| crystal | symmetry | method | result |
|---|---|---|---|
| Mg8Ir2Ag | C2/m | r2SCAN | single-crystal elastic constant C11 97.9 GPa; single-crystal elastic constant C12 41.2 GPa; single-crystal elastic constant C13 37.3 GPa; single-crystal elastic constant C22 116 GPa; single-crystal elastic constant C23 55.7 GPa; single-crystal elastic constant C33 111 GPa |
| Sc3AuAl3Si2 | P-62m | r2SCAN | volume-normalised absorption cross-section of a small spherical particle in water over 400–700 nm 12 μm²/μm³; volume-normalised absorption cross-section of a small spherical particle in water over 700–1350 nm 5.3 μm²/μm³ |
| HfPtNiZn | F-43m | PBEsol | volume 14.8 Å^3/atom |
| Sc5RhAu4 | P4/mmm | r2SCAN | Sc 3d PDOS at EF (states/eV/Sc atom) 0.68; Rh 4d PDOS at EF (states/eV/Rh atom) 0.51; Au 5d PDOS at EF (states/eV/Au atom) 0.093 |